At the r2SCAN+rVV10 level, CsLaTe₂ in R3̄m, rhombohedral shows an electron effective mass of 0.56 m₀. At the r2SCAN and r2SCAN+rVV10 level, Al4Sb3As in P-43m (remark: signs depend on the cell's orientation) shows a r41^ion of -0.67 pm/V. According to HSE06, Ba₂YCr₂F₁₁ in P3₂, trigonal has a calculated band gap of 4.27 eV. At the r2SCAN+rVV10 with HSE06 band edges level, substitutional Sb on the Sn site in Pt₂SnS₆ in C2/m, monoclinic (in the growth that favours it most) shows a ΔEf(q = +1) with the Fermi energy at the VBM of -0.86 eV, a ΔEf(q = 0) with the Fermi energy at the VBM of 0.51 eV and a ΔEf(q = -1) with the Fermi energy at the VBM of 2.31 eV. At the r2SCAN level, LaAg₄Sn in F4̄3m, cubic shows a NN Ag–Ag separation of 2.84 Å, a minimum silver–tin bond distance d_min of 3.33 Å and a minimum lanthanum–silver bond distance d_min of 3.33 Å. According to HSE06, substitutional La on the Ca site in CaZn₂Sb₂ in P3̄m1, trigonal (remark: further charges may be stable) has a (+1/0) level relative to the valence band maximum of 0.50 eV and a (+1/0) level's depth below the conduction band minimum of 0.00 eV. At the r2SCAN level, delafossite silver aluminium oxide in R3̄m, rhombohedral (at 300 K) shows an a-axis lattice thermal conductivity of 46 W/mK, a b-axis lattice thermal conductivity of 46 W/mK and a phonon thermal conductivity parallel to c of 38 W/mK. At the r2SCAN level, Zr₄RhAg in P4/mmm, tetragonal shows a product of resistivity and electron mean free path along the least favourable axis of 32.6 ×10⁻¹⁶ Ω m². According to r2SCAN, La₃Zn₂As₆ in C2/m, monoclinic has a La 5d PDOS at EF (states/eV/La atom) of 0.069, a La 4f PDOS at EF (states/eV/La atom) of 0.030, a Zn 3d PDOS at EF (states/eV/Zn atom) of 0.001, an As 4s PDOS at EF (states/eV/As atom) of 0.011 and an As 4p PDOS at EF (states/eV/As atom) of 0.12. At the r2SCAN level, RbAgO₂ in Cmcm, orthorhombic shows a formation enthalpy of -0.76 eV per atom. At the r2SCAN+rVV10 level, Rb₃NaNp₂Se₆ in C2/m, monoclinic shows an energy above the convex hull of 0.0 meV/atom, an atomization energy per atom of 4.08 eV per atom, a density of 5.48 g/cc and a ΔEf with SOC of -1.606 eV per atom. At the WC level, CuAl2-type Ta₂Ni in I4/mcm, tetragonal shows a near-Fermi-level density of states (DOS, window half-width ≈ 0.4 eV) of 0.932 states/eV per atom.